DFT results

r2SCAN+rVV10 predicts that CdZn2Sn3N6 (I-42d) has a net moment of 0.00 μB per formula unit.
r2SCAN+rVV10 predicts that orthorhombic ZrP2 (Pnma, orthorhombic) has a total magnetic moment per formula unit of 0.00 μB.